Computed values

Crystal  Symmetry  System  Functional  Remark  Result
Pb(110) [Fm-3m] on TiPtGe(110) [F-43m]  -  -  r²SCAN+rVV10  this method failed a lab check: work of separation  work of separation 1.73 J/m²
2D heterostructure SiH/MoSi₂N₄  -  -  r²SCAN+rVV10 with HSE06 band edges  -  electron barrier from the lower sheet into the upper 0.911 eV
CuNi₂AsO₆  No. 146  -  r²SCAN+U  -  theoretical band gap 0.48 eV
CsMoS2  P-43m  -  hybrid DFT (HSE06)  -  theoretical band gap 1.48 eV
orthorhombic indium vanadate  -  v(O) center, 8f site at (0, 0.25, 0.05)  hybrid DFT (HSE06)  -  transition level above valence band (+1/0) 3.26 eV; transition level below conduction band (+1/0) 1.45 eV; transition level above valence band (0/-1) 3.51 eV; transition level below conduction band (0/-1) 1.20 eV
hexagonal lanthanum oxide  -  Bᵢ diffusion, q=+3  RPA+ on HSE06's orbitals  The lowest form's or the saddle's largest moves, in the smaller cell and then in HSE06, add up to over 0.8 Å, so HSE06's value is less sure; this method missed its lab check  migration barrier (within the (0 0 1) plane) 1.23 eV
Sc₂InAl₂  No. 65  -  DFT (r2SCAN)  -  resistivity times mean free path along worst axis 19.9 ×10⁻¹⁶ Ω m²
monolayer GaS/Sc(0001)  -  -  r²SCAN+rVV10  the sheet didn't stay whole  unrelaxed work of separation 5.283 J/m²; spacing 1.829 Å; work function of the contact 3.748 eV; change of vacuum level on adding the sheet 1.275 eV
2D heterostructure PtTeS/GaS  -  -  r²SCAN+rVV10 with HSE06 band edges  -  electron barrier from the lower sheet into the upper -1.670 eV
Ti₄NiZn  No. 123  -  hybrid DFT (HSE06)  doubtful: it includes the strain energy of another functional's geometry  formation energy -0.22 eV per atom
TbRu2B2  I4/mmm  -  hybrid DFT (HSE06)  -  lowest optical phonon at the zone centre (negative if imaginary) 91.18 cm⁻¹
In₂Al₂N₃As  No. 35  -  SG4  -  lowest optical phonon at the zone centre (negative if imaginary) 82.52 cm⁻¹
Ag₂TiF₇  No. 15  -  DFT (r2SCAN)  -  electrons per atom (filled shells, Ag 4d) 9.6; band centre from the valence band top (filled shells, Ag 4d) -1.50 eV; electrons per atom (filled shells, Ti 3d) 1.7; band centre from the valence band top (filled shells, Ti 3d) -4.70 eV; electrons per atom (filled shells, F 2p) 5.6; band centre from the valence band top (filled shells, F 2p) -3.68 eV
Ba₂Mg₃Au₂  No. 12  -  DFT (r2SCAN)  -  volume 28.8 Å³ per atom
Sc₃RhPd₂Ga₃  No. 189  -  LAK  -  density of states within about 0.2 eV of the Fermi level 0.587 states/eV per atom
SrPdPtAs2  P21/c  (102) surface  r²SCAN+rVV10  perhaps lowered by a distortion  surface energy 0.94 J/m²
Tb₄ZrAl₁₅  No. 166  -  DFT (r2SCAN)  -  mean Bader charge (Tb) 1.06 e; mean Bader charge (Zr) 1.02 e; mean Bader charge (Al) -0.35 e
ScMg5Rh6  Cmmm  -  DFT (r2SCAN)  -  colour CIELAB (L*) 79; colour CIELAB (a*) -1; colour CIELAB (b*) 4; colour CIELAB (C*) 5
α′-FeCo  -  (111)-oriented surface, Co-terminated, with Fe beneath and, on the other side, Fe-terminated, with Co beneath  DFT (r2SCAN)  -  mean surface energy 2.95 J/m²; mean tensile surface stress averaged over directions 2.2 N/m
SrNiGa  No. 129  -  DFT (r2SCAN)  -  permittivity at 633 nm (ε1) -2.9; permittivity at 633 nm (ε2) 10
K₂O(111) [Fm-3m]/RbTmO₂(0001) [R-3m] heterojunction, coincidence cell 2  -  -  r²SCAN+rVV10 with HSE06 band edges  4f levels left out  valence offset (film less substrate) 0.929 eV; conduction offset (film less substrate) -0.972 eV
Na₄CaSi₂Se₆  No. 5  -  r²SCAN shifted to the HSE06 gap  -  refractive index at long wavelengths 2.19; electronic permittivity 4.79; refractive index at 589 nm 2.29; birefringence at long wavelengths 0.108; birefringence at 589 nm 0.119; Abbe number 15
Cu₃P₂O₈  No. 146  Si(P) center (site 2 of 2), site fraction 1/4  HSEsol  not the ground state  theoretical gap between filled and empty levels 0.382 eV; net spin moment of the cell 5 μB; largest spin moment on one atom 0.770 μB
ZnAl₂SeS₃  No. 1  conduction-band electrons  r²SCAN+SOC  -  Seebeck coefficient at 600 K (doping 1e+18 per cm³) -521 μV/K; Seebeck coefficient at 600 K (doping 1e+19 per cm³) -328 μV/K; Seebeck coefficient at 600 K (doping 1e+20 per cm³) -173 μV/K; Seebeck coefficient at 600 K (doping 1e+21 per cm³) -70 μV/K